Calculated properties

compound	space group	case	theory	result
Ti4MoSe4	I4/m	-	r2SCAN	energy above hull 20 meV/atom; cohesive energy 4.95 eV/atom; states at Fermi level 0.44 per eV per atom; unenhanced Sommerfeld coefficient 9.45 mJ/(mol K²); density 6.20 g/cm³
Sc4Mg3Cu	No. 123	temperature: 300	PET-MAD, anharmonic (SCPH), at 300 K, on a structure that the potential relaxed and DFT didn't	volume at 300 K by SCPH in a learned potential 22.22 Å³ per atom; vibrational entropy at 300 K by SCPH in a learned potential 264.8 J/(mol K)
VAgSi2	No. 123	-	PBEsol+DMFT	electronic heat capacity coefficient γ 6.472 mJ/(mol K²)
infinite-layer CaCuO2	-	-	PBEsol+DMFT	electronic heat capacity coefficient γ 3.864 mJ/(mol K²)
Hf2Co2Ag	No. 127	-	PBEsol+DMFT	electronic heat capacity coefficient γ 10.460 mJ/(mol K²)
Hf2NbVN4	Cm	-	PBEsol+DMFT	electronic heat capacity coefficient γ 7.584 mJ/(mol K²)
ScNbO4 (scandium niobate)	No. 12	-	PET-OMAD-S (machine-learned potential)	lowest optical phonon at the zone centre (negative if imaginary) 78.25 cm⁻¹; mean linear thermal expansion coefficient at 300 K 2.507 10⁻⁶/K; mean Grüneisen parameter at 300 K 0.504; heat capacity at constant pressure at 300 K 114.30 J/(mol K); entropy at 298.15 K 113.10 J/(mol K)
YBiO4	P2/c	-	r²SCAN, harmonic, at constant volume	harmonic heat capacity at 298 K by r2SCAN 118.8 J/(mol K)